Calculated properties

| formula | space group | method | volume of the conventional unit cell (24 atoms) [Å³] | volume per atom [Å³] |
|---|---|---|---|---|
| BaCuFeO3 | I4/mmm | r²SCAN+U | 340.1 | 14.17 |